* RbBe2P3O10 (space group No. 15), substitutional Ga on the Be site (GaBe), under the most favorable growth conditions for the defect: r²SCAN with HSE06 band edges defect formation energy at the valence band maximum (q = +1) -2.87 eV, defect formation energy at the valence band maximum (q = 0) 2.56 eV, defect formation energy at the valence band maximum (q = -1) 7.29 eV
* CsN3S2O4 (space group No. 14): r2SCAN meta-GGA Pugh's ratio B/G 1.95, longitudinal speed of sound 2.75 km s⁻¹, shear sound velocity 1.52 km s⁻¹, mean sound velocity vm 1.69 km s⁻¹, Debye temperature 190 K, theoretical minimum κL 0.46 W/m·K
* GeC (space group No. 166), (10-10) biaxial strain, ε = -1.5%: r2SCAN meta-GGA a 3.226 Å, c-axis lattice parameter 16.15 Å, mass density 5.848 g cm⁻³, average distance from each atom to its closest neighbor 1.771 Å, d_min(Ge–first shell) 1.979 Å, first-shell Ge bond distance (max.) 1.992 Å
* Fm-3m Ca(111) on P63/mmc ScAl3C3(0001): r²SCAN+rVV10 with HSE06 band edges (remark: this method failed a lab check: a barrier's change between two metals on one substrate) n-type Schottky barrier height -0.162 eV, p-type Schottky barrier height 0.892 eV
* Mg2Zn3Ga4 (space group No. 69), substitutional In on the Ga site (InGa), site fraction 1/16: r²SCAN+SOC (remark: doubtful: it includes the strain energy of another functional's geometry) energy of substitution 0.1 eV
* AlBN2 (space group No. 8), (100) biaxial strain, ε = +0.5%: rev-vdW-DF2 computed E_gap 2.9 eV
* MgGa2SnN4 (space group No. 121): PET-OMAD-S+D3(BJ) (machine-learned potential) second-order elastic constant C44 107.8 GPa, Hill-averaged Poisson ratio 0.293, longitudinal sound velocity vl (polycrystalline) 6.767 km s⁻¹, transverse elastic wave velocity in the polycrystal 3.661 km s⁻¹, Debye temperature ΘD from the average sound velocity 526.2 K
* ScNiRhPt (space group No. 47): r2SCAN meta-GGA cell volume per atom 14 Å³/atom
* HfTiSi (space group No. 129), under uniaxial strain of +0.8% in the [110] direction: HSE06 hybrid DFT lowest optical phonon frequency at Γ (imaginary shown as negative) 108.5 cm-1
* Cd5TeSe4 (space group No. 156): r²SCAN+rVV10 and r²SCAN averaged LO-phonon energy ELO 24 meV
* CaRhIrAs2 (space group No. 119): r2SCAN meta-GGA Ca 3d PDOS at EF (states/eV/Ca atom) 0.32, Rh 4d PDOS at EF (states/eV/Rh atom) 0.36, Ir 5d PDOS at EF (states/eV/Ir atom) 0.36, As 4s PDOS at EF (states/eV/As atom) 0.035, As 4p PDOS at EF (states/eV/As atom) 0.28
* ZrTaSe2Te2 (space group No. 156), lattice fixed to that of ZrPtSe2Te2: DFT-LDA electronic DOS in a window of about ±0.2 eV centered on the Fermi energy 0.584 states/eV per atom